1. orthorhombic CaMgPtSn in Cmc21: r2SCAN wavelength (dip in reflectance) 520 nm, reflectance (dip in reflectance) 43 %
2. orthorhombic Ca3Ir2Zn9 in Immm: r2SCAN interband ε2 (0.5 eV) 105, interband ε2 (0.75 eV) 66, interband ε2 (1 eV) 45, interband ε2 (1.25 eV) 30, interband ε2 (1.5 eV) 19, interband ε2 (2 eV) 15